| compound | space group | method | remark | magnetic moment per formula unit [μB] |
|---|---|---|---|---|
| Li₂AgNp₃S₈ | R3m | r²SCAN | - | 8.00 |
| Tm₅Te₈ | R3̄m | r2SCAN+rVV10 | 4f moments left out | 0.00 |